DFT results

Calculations on cesium cadmium zirconium oxide (Cs2CdZrO4) (space group I-4, no. 82) with DFT-LDA yield a volume of the conventional unit cell of 328.8 Å³ and a number of atoms in the cell of 16. Calculations on LiGe2As3 (space group Imm2, no. 44) with GGA-PBEsol yield a volume of the conventional unit cell of 273.9 Å³ and a number of formula units Z of 2. With r²SCAN, we obtain for magnesium manganese germanide (Mg2MnGe2) (space group Cmcm, no. 63) a cell volume V (Z = 4) of 369.0 Å³ and a volume per atom of 18.45 Å³. Calculations on Na2AlBSe4 (space group I-4, no. 82) with HSE yield a cell volume (16 atoms) of 367.6 Å³ and a volume per atom of 22.98 Å³.